First-principles data

Formula; Symmetry; Method; Result
AlGe3V8O16; P-4m2, #115; r2SCAN; "volume of the unit cell 292.0 Å³; number of formula units Z 1; volume per atom 10.43 Å³"
HfVZr2S8; C2/m; MACE-MPA-0 (machine-learned potential); unit cell volume (24 atoms) 537.1 Å³